Compound & Space group & Functional & Result \\
\hline
CrNiRh & Amm2 & r²SCAN & unit cell volume 149.2 Å³; number of atoms in the cell 12; volume per atom 12.43 Å³ \\
matlockite-type BiOBr & - & DFT-LDA & unit cell volume (6 atoms) 120.3 Å³; volume per atom 20.04 Å³ \\
Ti2CrSn4 & No. 123 & r²SCAN & unit cell volume 152.1 Å³; number of atoms in the cell 7; volume per atom 21.73 Å³ \\
La2PdCuGe2 & P-6m2 & LAK & unit cell volume 142.5 Å³; number of atoms in the cell 6 \\